Calculated properties

r²SCAN with HSE06 band edges run on Pt3Ni deposited on a-HfO2 (remark: a learned potential made the glass; doubtful) finished: E_F − E_v at the interface = 2.898 eV
r²SCAN with HSE06 band edges run on BaPb on amorphous ZrO2 (remark: a learned potential made the glass; doubtful) finished: E_F − E_v at the interface = 4.35 eV
r²SCAN with hybrid band edges run on interface between a-Si0.9Al0.1O1.42N0.35 and 4H-SiC (remark: a learned potential made the glass) finished: valence-edge offset (hole barrier) = 1.443 eV
r²SCAN+rVV10 with HSE06 band edges run on monolayer BiOCl on HfSiS (remark: this method failed a lab check: a barrier's change between two contacts, against spectra) finished: E_F − E_v at the interface = 3.444 eV
r²SCAN with HSE06 band edges run on crystalline TaN deposited on a-ZrO2, interfacial oxygen 2 nm⁻² (remark: a learned potential made the glass; doubtful) finished: E_F − E_v at the interface = 3.334 eV
r²SCAN with HSE06 band edges run on crystalline IrZn on amorphous ZrO2 with 7 O/nm² between them (remark: a learned potential made the glass; doubtful) finished: E_F − E_v at the interface = 2.702 eV
r²SCAN+rVV10 with HSE06 band edges run on SrTiO3(110) [Pm-3m] contacted by NbP(001) [I41md] (remark: this method failed a lab check: a barrier's change between two metals on one substrate) finished: E_F − E_v at the interface = 3.22 eV
r²SCAN with HSE06 band edges run on LuTa deposited on a-HfO2 (remark: a learned potential made the glass; doubtful) finished: E_F − E_v at the interface = 4.51 eV